First-principles data

| Compound | Space group | Theory | Remark | Result |
|---|---|---|---|---|
| MnPTe<sub>3</sub> | C2 | LDA+U | - | net magnetic moment 0.09 μB/formula unit |
| Tl<sub>3</sub>FeF<sub>6</sub> | Fm-3m | PBE+U | - | magnetic moment per formula unit 0.00 μB |
| V2MnBr6 | C2/m | rVV10 | not the ground state | net magnetic moment 11.00 μB/formula unit |
| YFe<sub>2</sub>AsN | Cmcm | r²SCAN | - | total spin moment 0.00 μB per formula unit |